DFT results

Compound & Symmetry & Theory & Result \\
\hline
SmKS2 & R-3m, rhombohedral & SCAN+rVV10 & cell volume (hexagonal axes, 12 atoms) 320.0 Å³; volume per atom 26.67 Å³ \\
PbRbBr3 & Cmcm, orthorhombic & r²SCAN+rVV10 & conventional cell volume (Z = 4) 707.8 Å³ \\
W & Im-3m & DFT (PBEsol) & volume of the conventional unit cell (2 atoms) 31.44 Å³ \\
AlAgZr & Cmcm, orthorhombic & PET-OMAD-S (machine-learned potential) & cell volume V 216.4 Å³; number of atoms in the cell 12 \\